First-principles data

Within Boltzmann equation in r2SCAN, Hf3PtN (Cmcm) (remark: without scattering by electrons; metallic, and in good metals electrons carry most of the heat; the lattice part leaves out scattering by electrons, so may be too high) is found to have a ratio of the best direction's lattice thermal conductivity to the worst's at 300 K by the Boltzmann equation in r2SCAN of 1.64, a lattice thermal conductivity in its worst direction at 300 K by the Boltzmann equation in r2SCAN of 4.17 W/(m K) and a mean lattice thermal conductivity in r2SCAN at 300 K of 5.81 W/(m K).